DFT results

formula, symmetry, system, theory, total magnetic moment per atom [μB/atom]
Sc8InAl2, Immm, -, r²SCAN, 0.00
orthorhombic Ba4Y2Cu5PdO14, #69, -, r2SCAN+U, 0.05
orthorhombic Bi3Os2ReO11, #48, -, r²SCAN, 0.00
CoGaNbS4, P21/m, -, r2SCAN+rVV10, 0.00
trigonal VMo2TaSe8, #156, on the lattice of VMo2TaS8, HSE, 0.08
NpAm2O6, P-3m1, -, r²SCAN, 1.44
Be2SnGeP4, Pmn21, -, r²SCAN, 0.00
VMoPt2, Cmmm, -, r²SCAN, 0.00
β-Sr2SiO4, #14, -, r²SCAN, 0.00
rhombohedral BaLa2Si2S2, #166, -, r²SCAN, 0.00
AgAsO3, P6322, -, r²SCAN, 0.00
monoclinic TlTaO2F2, #14, -, r²SCAN, 0.00
SrCuVSe3, P21/m, -, r²SCAN, 0.33
AgAm5S8, I-4, -, r²SCAN, 2.14
tetragonal Ni9In2Sb, #123, -, r²SCAN, 0.00
MgBeGeB5, Cmce, -, r²SCAN, 0.00